DFT results

Within DD-RSH-CAM with spin-orbit coupling, zinc oxide is found to have a computed excess of the least direct gap over the band gap by DD-RSH-CAM of 0.00 eV.

Hg2SiTe4 (space group I-4) was studied in DD-RSH-CAM with spin-orbit coupling, where its computed excess of the least direct gap over the band gap by DD-RSH-CAM equals 0.00 eV.

Within DD-RSH-CAM with spin-orbit coupling, AlFr3Cl6 (space group P4_2/m) is found to have a computed excess of the least direct gap over the band gap by DD-RSH-CAM of 0.01 eV.

Within DD-RSH-CAM with spin-orbit coupling, Zn3H2Cl4 (space group Fdd2) is found to have a computed excess of the least direct gap over the band gap by DD-RSH-CAM of 0.14 eV.

ZnCdAs4 (space group F222) was studied in DD-RSH-CAM with spin-orbit coupling, where its computed excess of the least direct gap over the band gap by DD-RSH-CAM equals 0.52 eV.

Within DD-RSH-CAM with spin-orbit coupling, K3Au(N3)2 (space group P-3m1) is found to have a computed excess of the least direct gap over the band gap by DD-RSH-CAM of 0.27 eV.

Within DD-RSH-CAM with spin-orbit coupling, sodium lanthanum oxide (space group R-3m) is found to have a computed excess of the least direct gap over the band gap by DD-RSH-CAM of 0.42 eV.

Sr2NaSbO (space group P4/mmm) was studied in DD-RSH-CAM with spin-orbit coupling, where its computed excess of the least direct gap over the band gap by DD-RSH-CAM equals 0.00 eV.

vacancy-ordered double perovskite cesium tellurium iodide was studied in DD-RSH-CAM with spin-orbit coupling, where its computed excess of the least direct gap over the band gap by DD-RSH-CAM equals 0.28 eV.

Within DD-RSH-CAM, AlO(OH) (space group Pmn21) is found to have a computed excess of the least direct gap over the band gap by DD-RSH-CAM of 0.00 eV.

defect chalcopyrite zinc gallium selenide was studied in DD-RSH-CAM with spin-orbit coupling, where its computed excess of the least direct gap over the band gap by DD-RSH-CAM equals 0.00 eV.

Within DD-RSH-CAM with spin-orbit coupling, rhombohedral ZIS is found to have a computed excess of the least direct gap over the band gap by DD-RSH-CAM of 0.00 eV.

BiBaKCl6 (space group P-31c) was studied in DD-RSH-CAM with spin-orbit coupling, where its computed excess of the least direct gap over the band gap by DD-RSH-CAM equals 0.00 eV.

cadmium cyanamide (space group R-3m) was studied in DD-RSH-CAM with spin-orbit coupling, where its computed excess of the least direct gap over the band gap by DD-RSH-CAM equals 0.00 eV.

Within DD-RSH-CAM with spin-orbit coupling, tin selenohypodiphosphate (space group R-3) is found to have a computed excess of the least direct gap over the band gap by DD-RSH-CAM of 0.30 eV.

Cs5I4Br (space group R-3m) was studied in DD-RSH-CAM with spin-orbit coupling, where its computed excess of the least direct gap over the band gap by DD-RSH-CAM equals 0.00 eV.

CdAgLaAs2 (space group P3m1) was studied in DD-RSH-CAM with spin-orbit coupling, where its computed excess of the least direct gap over the band gap by DD-RSH-CAM equals 0.12 eV.

Zn2MgS3 (space group Imm2) was studied in DD-RSH-CAM with spin-orbit coupling, where its computed excess of the least direct gap over the band gap by DD-RSH-CAM equals 0.00 eV.

Al3PSe3 (space group Cc) was studied in DD-RSH-CAM with spin-orbit coupling, where its computed excess of the least direct gap over the band gap by DD-RSH-CAM equals 0.00 eV.

beryllium telluride (space group P6_3mc) was studied in DD-RSH-CAM with spin-orbit coupling, where its computed excess of the least direct gap over the band gap by DD-RSH-CAM equals 0.82 eV.

Within DD-RSH-CAM with spin-orbit coupling, Tl3NaSe4 (space group I422) is found to have a computed excess of the least direct gap over the band gap by DD-RSH-CAM of 0.04 eV.

InNaSe2 (space group R-3m) was studied in DD-RSH-CAM with spin-orbit coupling, where its computed excess of the least direct gap over the band gap by DD-RSH-CAM equals 0.28 eV.

WAl2O6 (space group P-31m) was studied in DD-RSH-CAM with spin-orbit coupling, where its computed excess of the least direct gap over the band gap by DD-RSH-CAM equals 0.51 eV.

Within DD-RSH-CAM with spin-orbit coupling, LuLiS2 (space group R-3m) is found to have a computed excess of the least direct gap over the band gap by DD-RSH-CAM of 1.26 eV.